Calculated properties

Task: estimate the r²SCAN result for EuAgSb [P6_3/mmc].
Answer: largest atomic moment 6.92 μB, magnetisation 1.00 T, size of the spin polarisation at Fermi level 99 % and lead of parallel spins over the best other order 6 meV per magnetic atom

Task: estimate the r²SCAN result for UFe2Si2 [I4/mmm].
Answer: largest atomic moment 2.53 μB, magnetisation 0.32 T, size of the spin polarisation at Fermi level 21 % and lead of parallel spins over the best other order -5 meV per magnetic atom